Simulation summary

Compound, Space group, Method, Result
ordered BaSe₁.₅S₀.₅, P1, r2SCAN+rVV10, volume of the conventional unit cell 192.5 Å³; number of atoms in the cell 6
C₁₀H₁₈Cu₃N₄O₁₆P₄, P1̄, r2SCAN+rVV10, cell volume 496.1 Å³; number of atoms in the cell 55